tetragonal Sc2Sb (space group P4/nmm) / DFT (r2SCAN) / cell volume (Z = 2) 139.4 Å³
tetragonal ZnGeN2 (space group I-42d) / MACE-MPA-0 (machine-learned potential) / volume of the unit cell (Z = 4) 188.7 Å³
tetragonal YRuGe (space group P4/nmm) / DFT (r2SCAN) / volume of the conventional unit cell 119.0 Å³ / number of formula units Z 2 / volume per atom 19.84 Å³
orthorhombic Ba2Ac2Fe4O11 (space group Cmmm) / r2SCAN+U / conventional cell volume 511.1 Å³ / number of atoms in the cell 38 / volume per atom 13.45 Å³